First-principles data

According to DFT (r2SCAN), Sr₂Ir₂In [C2/c, #15] has a reflectance (450 nm) of 45 %, a reflectance (550 nm) of 47 %, a reflectance (633 nm) of 46 % and a reflectance (650 nm) of 46 %.

At the DFT (r2SCAN) level, EuYTl2 [P4/mmm] shows a reflectance (450 nm) of 59 %, a reflectance (550 nm) of 63 %, a reflectance (633 nm) of 62 % and a reflectance (650 nm) of 61 %.

According to DFT (r2SCAN), Y₅Ru₄Zn [P4/mmm, #123] has a reflectance (450 nm) of 38 %, a reflectance (550 nm) of 46 %, a reflectance (633 nm) of 50 % and a reflectance (650 nm) of 51 %.

According to DFT (r2SCAN), Sr₄Ag [Pm-3m, #221] has a reflectance (450 nm) of 56 %, a reflectance (550 nm) of 71 %, a reflectance (633 nm) of 71 % and a reflectance (650 nm) of 71 %.

According to DFT (r2SCAN), La₄Os₆O₁₉ [I23, #197] has a reflectance (450 nm) of 25 %, a reflectance (550 nm) of 18 %, a reflectance (633 nm) of 16 % and a reflectance (650 nm) of 16 %.

According to DFT (r2SCAN), tetragonal BaNi₂As₂ has a reflectance (450 nm) of 29 %, a reflectance (550 nm) of 33 %, a reflectance (633 nm) of 40 % and a reflectance (650 nm) of 42 %.

At the DFT (r2SCAN) level, BaCu₂Sn₂ [P4/nmm, #129] shows a reflectance (450 nm) of 42 %, a reflectance (550 nm) of 40 %, a reflectance (633 nm) of 55 % and a reflectance (650 nm) of 57 %.

According to DFT (r2SCAN), Mg2Rh3Sb [Cmmm] has a reflectance (450 nm) of 46 %, a reflectance (550 nm) of 49 %, a reflectance (633 nm) of 49 % and a reflectance (650 nm) of 49 %.

According to DFT (r2SCAN), Ta₃Pd₇Au₂ [I4/mmm, #139] has a reflectance (450 nm) of 54 %, a reflectance (550 nm) of 53 %, a reflectance (633 nm) of 53 % and a reflectance (650 nm) of 52 %.

According to DFT (r2SCAN), ZrAlSb₂ [Amm2, #38] has a reflectance (450 nm) of 51 %, a reflectance (550 nm) of 49 %, a reflectance (633 nm) of 48 % and a reflectance (650 nm) of 48 %.

According to DFT (r2SCAN), Zn2GaAl3 [P63/mmc] has a reflectance (450 nm) of 90 %, a reflectance (550 nm) of 91 %, a reflectance (633 nm) of 90 % and a reflectance (650 nm) of 89 %.

According to r2SCAN+U+rVV10, CuRuO₄ [I4₁/a, #88] has a reflectance (450 nm) of 27 %, a reflectance (550 nm) of 37 %, a reflectance (633 nm) of 38 % and a reflectance (650 nm) of 37 %.

According to DFT (r2SCAN), La₄Ni₃Sn [Pmm2, #25] has a reflectance (450 nm) of 51 %, a reflectance (550 nm) of 51 %, a reflectance (633 nm) of 53 % and a reflectance (650 nm) of 53 %.

According to DFT (r2SCAN), HfPt₂Cu [I4/mmm, #139] has a reflectance (450 nm) of 56 %, a reflectance (550 nm) of 49 %, a reflectance (633 nm) of 49 % and a reflectance (650 nm) of 51 %.

At the DFT (r2SCAN) level, Sc₂CrInC [P4/mmm, #123] shows a reflectance (450 nm) of 45 %, a reflectance (550 nm) of 44 %, a reflectance (633 nm) of 43 % and a reflectance (650 nm) of 43 %.

At the r2SCAN+rVV10 level, Bi₄As₃S [Pm, #6] shows a reflectance (450 nm) of 77 %, a reflectance (550 nm) of 76 %, a reflectance (633 nm) of 73 % and a reflectance (650 nm) of 72 %.

According to DFT (r2SCAN), MnPd₃Al₂ [P4/mmm, #123] has a reflectance (450 nm) of 47 %, a reflectance (550 nm) of 55 %, a reflectance (633 nm) of 55 % and a reflectance (650 nm) of 57 %.

At the DFT (r2SCAN) level, V₂Cr₃ [I4/mmm, #139] shows a reflectance (450 nm) of 56 %, a reflectance (550 nm) of 56 %, a reflectance (633 nm) of 53 % and a reflectance (650 nm) of 52 %.

At the DFT (r2SCAN) level, Ca₄InAl [C2/c, #15] shows a reflectance (450 nm) of 53 %, a reflectance (550 nm) of 66 %, a reflectance (633 nm) of 68 % and a reflectance (650 nm) of 68 %.

At the DFT (r2SCAN) level, MgZr₂Ag [P4mm, #99] shows a reflectance (450 nm) of 57 %, a reflectance (550 nm) of 61 %, a reflectance (633 nm) of 64 % and a reflectance (650 nm) of 64 %.

According to DFT (r2SCAN), Sr₂Rh₂Cu₁₅ [R-3m, #166] has a reflectance (450 nm) of 58 %, a reflectance (550 nm) of 63 %, a reflectance (633 nm) of 62 % and a reflectance (650 nm) of 63 %.

According to DFT (r2SCAN), ZnGa₂Al [P4/mmm, #123] has a reflectance (450 nm) of 92 %, a reflectance (550 nm) of 92 %, a reflectance (633 nm) of 90 % and a reflectance (650 nm) of 90 %.

At the DFT (r2SCAN) level, Zr₆CoP₂ [P-62m, #189] shows a reflectance (450 nm) of 52 %, a reflectance (550 nm) of 55 %, a reflectance (633 nm) of 55 % and a reflectance (650 nm) of 56 %.

According to DFT (r2SCAN), Ba₂Ni₄Ga₃Ge [P-4m2, #115] has a reflectance (450 nm) of 43 %, a reflectance (550 nm) of 53 %, a reflectance (633 nm) of 60 % and a reflectance (650 nm) of 61 %.

At the DFT (r2SCAN) level, Ca3Cu3Ga [C2/m] shows a reflectance (450 nm) of 55 %, a reflectance (550 nm) of 63 %, a reflectance (633 nm) of 65 % and a reflectance (650 nm) of 66 %.

At the DFT (r2SCAN) level, Zr4C2Se [R-3m] shows a reflectance (450 nm) of 34 %, a reflectance (550 nm) of 39 %, a reflectance (633 nm) of 46 % and a reflectance (650 nm) of 48 %.

According to DFT (r2SCAN), Cu₃Zn₂ [R-3m, #166] has a reflectance (450 nm) of 59 %, a reflectance (550 nm) of 62 %, a reflectance (633 nm) of 81 % and a reflectance (650 nm) of 83 %.

According to DFT (r2SCAN), Y₂ScAuO [P4/mmm, #123] has a reflectance (450 nm) of 45 %, a reflectance (550 nm) of 56 %, a reflectance (633 nm) of 48 % and a reflectance (650 nm) of 48 %.

At the DFT (r2SCAN) level, La₃Pt₇Si₄ [C2/m, #12] shows a reflectance (450 nm) of 50 %, a reflectance (550 nm) of 49 %, a reflectance (633 nm) of 46 % and a reflectance (650 nm) of 45 %.

According to DFT (r2SCAN), CaPt4Si2 [P42/mnm] has a reflectance (450 nm) of 51 %, a reflectance (550 nm) of 57 %, a reflectance (633 nm) of 56 % and a reflectance (650 nm) of 56 %.

At the DFT (r2SCAN) level, Mg₅Pt₁₀Si₁₆ [F-43m, #216] shows a reflectance (450 nm) of 50 %, a reflectance (550 nm) of 45 %, a reflectance (633 nm) of 46 % and a reflectance (650 nm) of 47 %.

According to DFT (r2SCAN), ScPd₂Ge [Cmcm, #63] has a reflectance (450 nm) of 48 %, a reflectance (550 nm) of 49 %, a reflectance (633 nm) of 49 % and a reflectance (650 nm) of 49 %.